Simulation summary

When Ba2PdGa7 (P4mm) is calculated with r2SCAN, the unit cell volume is 221.6 Å³ and the number of formula units Z is 1.

We ran r2SCAN+U on Bi2CoHfO6 (#7) and found that its cell volume (Z = 2) is 266.6 Å³.

We ran r2SCAN+rVV10 on GaAsF6 (#148) and found that its unit cell volume (hexagonal axes, 24 atoms) is 320.2 Å³.

We ran optPBE-vdW on ScSbTe (#62) and found that its unit cell volume (Z = 4) is 313.2 Å³.

When aluminium hydroxide (Al(OH)3) (#161) is calculated with r2SCAN+D4, the unit cell volume (hexagonal axes) is 283.9 Å³ and the number of formula units Z is 6.

When Cs2KHSe2O8 (C2/m) is calculated with HSE06, the unit-cell volume is 537.0 Å³ and the number of formula units Z is 2.

We ran PBE on Hg3SeTe2 (#156) and found that its conventional cell volume is 208.3 Å³ and its number of formula units Z is 1.

When LiB2H7 (C2) is calculated with PBE, the unit-cell volume is 191.6 Å³, the number of formula units Z is 2 and the volume per atom is 9.580 Å³.

When SbNbO4 (#36) is calculated with PBEsol, the unit cell volume is 331.1 Å³ and the number of formula units Z is 4.

We ran PBEsol on MgZn2Al2 (#139) and found that its cell volume (Z = 2) is 174.4 Å³.

We ran PET-OMat-S (machine-learned potential) on Rb2Na2SeTe (#99) and found that its unit cell volume is 211.6 Å³ and its number of formula units Z is 1.

When magnesium metasilicate post-perovskite is calculated with rigid-ion Morse (force field), the volume of the unit cell (Z = 4) is 173.9 Å³.

We ran LDA on CuAg2C3N3SeS2 (#8) and found that its unit cell volume (Z = 2) is 477.2 Å³.

When lead tetrafluoride (PbF4) (#167) is calculated with r2SCAN+rVV10, the unit-cell volume (hexagonal axes) is 1431 Å³ and the number of atoms in the cell is 90.

When LaCu2Ga2 (P4/nmm) is calculated with HSE12, the unit cell volume (Z = 2) is 187.1 Å³.

When CaReSbBi (#139) is calculated with PBE, the unit cell volume is 403.7 Å³ and the number of atoms in the cell is 16.

We ran SCAN on Hf3ZrC4 (#123) and found that its unit cell volume (8 atoms) is 99.65 Å³.

When GdAl2 (Fd-3m) is calculated with rVV10, the unit cell volume is 493.2 Å³ and the number of atoms in the cell is 24.

We ran r2SCAN+rVV10 on La3Y2LuSb3Bi3 (#8) and found that its unit cell volume (Z = 2) is 781.5 Å³.

We ran PET-MAD-S 1.6 (machine-learned potential) on Li2MgY3S6 (C2/m) and found that its volume of the unit cell (Z = 2) is 478.2 Å³ and its volume per atom is 19.93 Å³.

When Mg6Bi2AsN (#225) is calculated with r2SCAN, the conventional cell volume (40 atoms) is 822.8 Å³ and the volume per atom is 20.57 Å³.

We ran PBEsol on Y2Au3Si (#166) and found that its cell volume V (hexagonal axes, Z = 3) is 349.0 Å³.

When LaYFe4 (#216) is calculated with r2SCAN, the unit cell volume is 412.3 Å³ and the number of atoms in the cell is 24.

We ran r2SCAN+rVV10 on C5H12ClN (#14) and found that its unit cell volume is 660.4 Å³, its number of atoms in the cell is 76 and its volume per atom is 8.690 Å³.